{"compound": "MnFe", "space_group": "C2/m, #12", "method": "SevenNet-0 (machine-learned potential)", "volume of the unit cell [Å³]": 85.23, "number of formula units Z": 4}
{"compound": "NiGa2", "space_group": "Im-3m, #229", "method": "r2SCAN", "unit-cell volume [Å³]": 597.7, "number of formula units Z": 14}
{"compound": "thallium antimony disulfide", "space_group": "C2/c, #15", "method": "r²SCAN+rVV10", "volume of the unit cell (16 atoms) [Å³]": 434.6, "volume per atom [Å³]": 27.16}
{"compound": "enargite-type copper(I) tetrathiophosphate", "method": "HSEsol", "conventional cell volume (16 atoms) [Å³]": 270.9}
{"compound": "sphalerite-type cadmium(II) selenide", "method": "PBE", "unit cell volume [Å³]": 236.5, "number of formula units Z": 4}
{"compound": "SnWO5", "space_group": "I4mm", "method": "PET-OMAD-S (machine-learned potential)", "volume of the unit cell (14 atoms) [Å³]": 260.4}
{"compound": "Zr3O", "space_group": "P6322", "method": "PET-MAD-S 1.6 (machine-learned potential)", "unit cell volume [Å³]": 144.1, "number of formula units Z": 2}
{"compound": "Sr2Ni3AuZn4", "space_group": "Amm2, #38", "method": "HSE06", "cell volume V (20 atoms) [Å³]": 377.3}
{"compound": "BaCa2SrTaNbO9", "space_group": "P3m1, #156", "method": "MACE-MPA-0 (machine-learned potential)", "unit cell volume (15 atoms) [Å³]": 243.7}
{"compound": "Sn3CSi", "space_group": "R3m", "method": "PBEsol", "volume of the unit cell (hexagonal axes, Z = 6) [Å³]": 683.0, "volume per atom [Å³]": 22.77}
{"compound": "Ni2MnIn", "space_group": "P4_2/mmc, #131", "method": "SevenNet-0 (machine-learned potential)", "cell volume V (Z = 4) [Å³]": 224.9}
{"compound": "SrIn2Se4", "space_group": "I422, #97", "method": "r2SCAN", "unit cell volume (14 atoms) [Å³]": 415.5}
{"compound": "NiAl2", "space_group": "Fm-3m", "method": "SevenNet-0 (machine-learned potential)", "unit cell volume (12 atoms) [Å³]": 178.3}
{"compound": "Mg4ZnGa", "space_group": "I422, #97", "method": "PET-OMat-S (machine-learned potential)", "cell volume [Å³]": 242.8, "number of formula units Z": 2, "volume per atom [Å³]": 20.23}
{"compound": "Sr4N2BrI", "space_group": "R-3m", "method": "r2SCAN", "unit cell volume (hexagonal axes, 24 atoms) [Å³]": 620.8}
{"compound": "wurtzite indium monoarsenide", "method": "r2SCAN", "unit cell volume [Å³]": 114.0, "number of atoms in the cell": 4, "volume per atom [Å³]": 28.49}
{"compound": "CrFe2ScN", "space_group": "P4/mmm, #123", "method": "PBEsol", "remark": "doubtful: the cell isn't fully relaxed", "conventional cell volume [Å³]": 54.83, "number of atoms in the cell": 5}
{"compound": "BeCuAgSnTe4", "space_group": "I-4, #82", "method": "HSE06", "cell volume V [Å³]": 458.3, "number of atoms in the cell": 16, "volume per atom [Å³]": 28.64}
{"compound": "AgSn2", "space_group": "P6_3/mmc, #194", "method": "r2SCAN", "cell volume [Å³]": 143.3, "number of atoms in the cell": 6}
{"compound": "Cd2SnMgO4", "space_group": "Pmm2, #25", "method": "PBE", "cell volume V (Z = 1) [Å³]": 130.4}
{"compound": "MgCd3Nb4Bi4", "space_group": "Amm2, #38", "method": "PBEsol", "unit cell volume [Å³]": 539.2, "number of formula units Z": 2}
{"compound": "Ba2C2I", "space_group": "C2/c, #15", "method": "r2SCAN", "unit cell volume (Z = 4) [Å³]": 610.7}
{"compound": "NaLi2N", "space_group": "I-4m2, #119", "method": "PBEsol", "unit-cell volume [Å³]": 111.7, "number of formula units Z": 2, "volume per atom [Å³]": 13.97}
{"compound": "Ar4CsKSe", "space_group": "P-6m2, #187", "method": "r2SCAN", "unit cell volume [Å³]": 255.6, "number of formula units Z": 1}